Computed values

With rev-vdW-DF2, we obtain for Mg(OH)$_{2}$ (space group Cmc2$_{1}$, #36) a unit-cell volume of 157.2 Å³ and a number of formula units Z of 4. With MACE-MPA-0 (machine-learned potential), we obtain for Ca3Mn2CoRu3As6 (space group F222) a unit-cell volume of 1079 Å³, a number of formula units Z of 4 and a volume per atom of 17.98 Å³. With r2SCAN, we obtain for Co2VSn (space group Fm-3m) a unit-cell volume (16 atoms) of 213.3 Å³. With r²SCAN+D3(BJ)-ATM, we obtain for beta-TaNO a unit-cell volume (Z = 4) of 127.4 Å³ and a volume per atom of 10.62 Å³. Calculations on Al2Hf2O7 (space group C2/m) with r2SCAN yield a unit-cell volume of 271.2 Å³, a number of atoms in the cell of 22 and a volume per atom of 12.33 Å³. Calculations on BaCd$_{18}$Zn$_{17}$Se$_{36}$ (space group I$\bar{4}$2m, #121) with r²SCANh yield a unit-cell volume of 3754 Å³ and a number of atoms in the cell of 144. Calculations on KScSTe (space group Pmm2, #25) with PET-OMAD-S (machine-learned potential) yield a unit-cell volume of 142.9 Å³ and a number of atoms in the cell of 4. Calculations on Zr$_{2}$Se$_{2}$S (space group Immm, #71) with r2SCAN yield a unit-cell volume of 221.8 Å³, a number of atoms in the cell of 10 and a volume per atom of 22.18 Å³. Calculations on RhTe$_{2}$ (space group Pnma, #62) with PBEsol yield a unit-cell volume of 279.8 Å³, a number of formula units Z of 4 and a volume per atom of 23.32 Å³. Calculations on RbN$_{3}$ (space group R$\bar{3}$m, #166) with SCAN0 yield a unit-cell volume (hexagonal axes) of 276.5 Å³ and a number of atoms in the cell of 12. Calculations on YInOSe$_{2}$ (space group P4/nmm, #129) with MACE-MPA-0 (machine-learned potential) yield a unit-cell volume of 219.9 Å³ and a number of atoms in the cell of 10. Calculations on CdHg$_{2}$Te$_{3}$ (space group C2, #5) with PBEsol yield a unit-cell volume of 360.7 Å³ and a number of formula units Z of 2. Calculations on Sr$_{4}$CdCuP$_{2}$As$_{2}$ (space group Pm, #6) with SevenNet-l3i5 (machine-learned potential) yield a unit-cell volume of 289.6 Å³ and a number of atoms in the cell of 10. With r2SCAN, we obtain for ZrPtGa$_{2}$ (space group Cmcm, #63) a unit-cell volume (16 atoms) of 268.8 Å³ and a volume per atom of 16.80 Å³. Calculations on Fe$_{4}$Pt (space group I4/m, #87) with PBEsol yield a unit-cell volume of 121.4 Å³, a number of atoms in the cell of 10 and a volume per atom of 12.14 Å³. Calculations on ZrNi6Al (space group P4/mmm) with MACE-MPA-0 (machine-learned potential) yield a unit-cell volume of 98.53 Å³ and a number of formula units Z of 1. With PET-MAD-S 1.6 (machine-learned potential), we obtain for W2AuAl5 (space group P4/mmm) a unit-cell volume (8 atoms) of 122.3 Å³ and a volume per atom of 15.28 Å³. Calculations on Np$_{2}$Ni$_{2}$In (space group P4/mbm, #127) with PBEsol (remark: not the ground state) yield a unit-cell volume (Z = 2) of 183.8 Å³. Calculations on Ti$_{2}$PtPd (space group Cmmm, #65) with TM yield a unit-cell volume of 121.1 Å³ and a number of formula units Z of 2. Calculations on Na2CaHgSb2 (space group Pmc21) with r²SCAN+rVV10 yield a unit-cell volume (12 atoms) of 328.2 Å³. With LDA, we obtain for W$_{5}$Si$_{3}$ (space group I4/mcm, #140) a unit-cell volume (32 atoms) of 446.1 Å³. With r²SCAN+SOC, we obtain for SrO3 (space group Aea2) a unit-cell volume (16 atoms) of 227.9 Å³ and a volume per atom of 14.25 Å³. With PBE+U, we obtain for Li$_{2}$CrI$_{6}$O$_{18}$ (space group P3, #143) a unit-cell volume (Z = 1) of 402.6 Å³ and a volume per atom of 14.91 Å³. Calculations on Na$_{2}$CuU$_{2}$S$_{6}$ (space group C2/c, #15) with r2SCAN yield a unit-cell volume (44 atoms) of 1086 Å³ and a volume per atom of 24.69 Å³. With r2SCAN, we obtain for HfTa$_{4}$ (space group Fmmm, #69) a unit-cell volume (Z = 4) of 375.5 Å³. With r2SCAN, we obtain for Zr$_{6}$PdBi$_{2}$ (space group P$\bar{6}$2m, #189) a unit-cell volume (9 atoms) of 204.8 Å³. With r2SCAN, we obtain for Lu$_{2}$ZrN$_{3}$ (space group P$\bar{3}$m1, #164) a unit-cell volume of 76.55 Å³ and a number of formula units Z of 1. With MACE-MPA-0 (machine-learned potential), we obtain for PbCaHfZrO$_{6}$ (space group F$\bar{4}$3m, #216) a unit-cell volume of 575.3 Å³ and a number of formula units Z of 4. Calculations on karrooite (MgTi2O5) (space group Cmcm) with HSE06 yield a unit-cell volume (32 atoms) of 360.6 Å³. With r2SCAN, we obtain for ThRu$_{3}$Si$_{2}$ (space group P6/mmm, #191) a unit-cell volume (6 atoms) of 98.16 Å³ and a volume per atom of 16.36 Å³. With optB86b-vdW, we obtain for BaAgGaSn$_{2}$ (space group I4mm, #107) a unit-cell volume (10 atoms) of 264.0 Å³. With PET-OMAD-S (machine-learned potential), we obtain for ordered Mo$_{0.5}$W$_{0.5}$O$_{3}$ (space group Pma2, #28) a unit-cell volume of 223.5 Å³ and a number of atoms in the cell of 16.